monoclinic B4 Mo3 O12 Pb1 (#5) / r2SCAN+U / E_f: -2.3 eV per atom
TmPt2 (Fd-3m) / AM05 / E_f: -1.1 eV per atom
orthorhombic Ag5 Au6 Cu1 (#71) / HSE06 (remark: doubtful: it includes the strain energy of another functional's geometry) / E_f: -0.1 eV per atom
NaRhS2 (P-3m1) / PBEsol / E_f: -0.8 eV per atom
orthorhombic Ca3 Sn3 Zn8 (#71) / r2SCAN / E_f: -0.3 eV per atom
ScNi4Ga (Cmmm) / r2SCAN / E_f: -0.4 eV per atom
monoclinic Hf1 Ni3 Pd1 Sb4 Zr2 (#6) / PBEsol / E_f: -0.6 eV per atom
tetragonal Eu2 F10 Sn1 Sr2 (#139) / r2SCAN / E_f: -3.8 eV per atom
tetragonal Ge1 Ir2 P1 Y1 (#107) / LDA (remark: doubtful: it includes the strain energy of another functional's geometry) / E_f: -0.9 eV per atom
trigonal H2 Np2 P1 Te1 (#164) / r2SCAN / E_f: -1.1 eV per atom
GaTiAsO6 (P21/c) / r2SCAN+rVV10 / E_f: -2.3 eV per atom
Sn4AsI5 (C2/m) / rev-vdW-DF2 / E_f: -0.6 eV per atom
hexagonal C8 F1 (#187) / r2SCAN / E_f: -0.1 eV per atom
Mn6NiRh5 (Immm) / r2SCAN / E_f: -0.4 eV per atom
cubic Mn2 U1 (#227) / optPBE-vdW (remark: doubtful: it includes the strain energy of another functional's geometry) / E_f: 0.0 eV per atom
Sc5Rh4Au (P4/mmm) / r2SCAN / E_f: -1.0 eV per atom
monoclinic Br1 Cl1 H2 O2 Rb4 (#6) / PBEsol / E_f: -1.6 eV per atom
trigonal Al1 Fe8 V3 (#156) / r2SCAN / E_f: 0.0 eV per atom
cubic Al1 Au1 Hf1 Pd1 (#216), NSP calculation / r2SCAN / E_f: -0.7 eV per atom
InSiTe3 (R-3) / r2SCAN+rVV10 / E_f: -0.3 eV per atom
PrRh2Ge2 (I4/mmm) / r2SCAN / E_f: -1.0 eV per atom
monoclinic Br3 Cl1 Ge2 Y4 (#8) / rev-vdW-DF2 / E_f: -1.7 eV per atom
ZrTi2Nb6 (C2/m) / HSE06 (remark: doubtful: it includes the strain energy of another functional's geometry) / E_f: 0.1 eV per atom
orthorhombic Ba3 Rh4 Sb4 (#71) / r2SCAN+rVV10 / E_f: -0.8 eV per atom